DFT results

Compound & Symmetry & Case & Functional & Remark & Result \\
\hline
MnRhVO6 & P-31c, #163 & - & r2SCAN+U & - & occupation n_3d per Mn atom 4.8; centre of gravity of the occupied Mn 3d states with respect to the top of the valence band -4.67 eV; occupation n_4d per Rh atom 7.1; centre of gravity of the occupied Rh 4d states with respect to the top of the valence band -3.11 eV; occupation n_3d per V atom 2.9; centre of gravity of the occupied V 3d states with respect to the top of the valence band -4.40 eV \\
LiNi3O4 & I4_1, #80 & - & r2SCAN+U & - & elastic shear modulus 95 GPa; modulus of elasticity 240 GPa \\
Sr3GdRhO6 & R-3c, #167 & - & r2SCAN & - & E_form -2.78 eV/atom \\
MnPd3Ga2 & P2/m & - & r2SCAN & - & DOS at the Fermi level 0.31 per eV per atom \\
cubic perovskite SrSiO3 & - & Co substituting for Sr (Co_{Sr}) & r2SCAN with HSE06 band edges & further charges may be stable & trap level E_t − E_v (+1/0) 1.06 eV; trap depth E_c − E_t (+1/0) 3.66 eV; trap level E_t − E_v (0/-1) 4.07 eV; trap depth E_c − E_t (0/-1) 0.65 eV \\
Fe3Al2Ga & P-3m1 & - & PBEsol & - & C44 88.06 GPa; isotropic Poisson ratio (VRH) 0.273; isotropic aggregate V_P 6.859 km s⁻¹; v_t (polycrystal) 3.831 km s⁻¹; θ_D from the mean sound velocity 562.0 K \\
LaPtAs & P63/mmc & Pb substituting for As, 1 in 12 & r2SCAN & - & substitution energy 1.93 eV \\
TlNbI6 & R3 & (10-17) surface & r2SCAN+rVV10 & - & surface energy 0.16 J m⁻² \\
Zr61W39 metallic glass & - & - & r2SCAN & a learned potential made the glass; some cells are partly ordered; this method failed its lab check & κ_total(100 K) 2.10 W m⁻¹ K⁻¹; κ_total(150 K) 2.98 W m⁻¹ K⁻¹; κ_total(200 K) 3.84 W m⁻¹ K⁻¹; κ_total(250 K) 4.69 W m⁻¹ K⁻¹; κ_total(400 K) 7.28 W m⁻¹ K⁻¹; κ_total(500 K) 9.03 W m⁻¹ K⁻¹ \\
Ti2ON & P4/mmm, #123 & - & r2SCAN & - & magnetic moment 0.00 Bohr magnetons per atom \\
BaGaAlTe4 & P4/nbm, #125 & (110) surface plane, terminated by half a plane of Ba, with Te beneath & r2SCAN+rVV10 & - & vertical relaxation of surface barium (negative towards the centre of the slab) -0.57 Å \\
BiHfS3 & Pnma, #62 & - & r2SCAN+rVV10 & - & density of states at the Fermi energy including spin-orbit interaction 0.34 per eV per atom \\
Ca8MgGa2 & Immm, #71 & - & r2SCAN & - & magnitude of C_Q(Ga) 21.8 MHz; frequency of the uppermost Ga NQR line 11.0 MHz \\
C12H8CoN4 & C2/c, #15 & - & HSE06 & - & computed minimum direct band gap 3.74 eV \\
Li2Fe3PtO8 & R-3m, #166 & - & r2SCAN+U & - & net magnetization 1.09 T; P(E_F) 100 % \\
cristobalite-like BPO4 & - & O vacancy (V_{O}) & r2SCAN with HSE06 band edges & further charges may be stable & trap level E_t − E_v (+2/+1) 2.28 eV; trap depth E_c − E_t (+2/+1) 7.24 eV; trap level E_t − E_v (+1/0) 2.83 eV; trap depth E_c − E_t (+1/0) 6.69 eV \\
KBiS2(10-14)/Ge(110) interface & - & - & r2SCAN+rVV10 with HSE06 band edges & - & ΔE_v (film relative to the substrate) -1.24 eV \\
C15H7F3N2OS & P-1, #2 & - & r2SCAN+rVV10 & - & m*_DOS (electrons) 6.4 mₑ; N_c at 300 K 4.1e+20 cm⁻³; splitting between the lowest and second-lowest conduction bands 0.14 eV; hole effective mass m_p* 7.1 mₑ; density of states effective mass of holes 12 mₑ; effective valence band density of states (300 K) 1e+21 cm⁻³ \\
Sr2Co(SeO3)3 & P-1 & - & r2SCAN+U & - & ω_max 849 cm-1; highest LO phonon frequency at Γ 846 cm-1; phonon band center 330 cm-1; Debye temperature θ_D from the average phonon frequency 633 K; largest phonon band gap 183 cm-1; ZPE 61.4 meV/atom \\
chalcopyrite ZnGeSb2 & I-42d, #122 & - & r2SCAN+rVV10 & - & u_rms of Zn along c at 298 K 0.120 Å; rms vibrational amplitude of zinc in a direction perpendicular to c at 298 K 0.120 Å; u_rms of Ge along c at 298 K 0.100 Å; rms vibrational amplitude of germanium in a direction perpendicular to c at 298 K 0.105 Å; u_rms of Sb along c at 298 K 0.102 Å; rms vibrational amplitude of antimony in a direction perpendicular to c at 298 K 0.104 Å \\
ordered Ta0.8Nb0.2N & P-6m2, #187 & - & PBEsol & - & E_form -1.33 eV/atom \\
Ag3MoO3F3 & R3, #146 & hole carriers & r2SCAN + spin-orbit coupling & - & maximum power factor divided by relaxation time at 300 K 13 ×10¹⁰ W/(m K² s); maximum power factor divided by relaxation time at 600 K 19 ×10¹⁰ W/(m K² s); maximum power factor divided by relaxation time at 900 K 19 ×10¹⁰ W/(m K² s) \\
Ho3Rh9Sn3Si2 & P-62m, #189 & - & r2SCAN & - & maximum ρλ over the transport axes 112 ×10⁻¹⁶ Ω m² \\
GaP/AlP0.875Sb0.125, strained to GaP (110) & - & - & HSE06 + spin-orbit coupling & - & ΔE_c (second layer relative to the first layer) -0.710 eV; ΔE_v (first layer relative to the second layer) -0.062 eV; computed band gap of the first layer 2.218 eV; computed band gap of the second layer 1.446 eV \\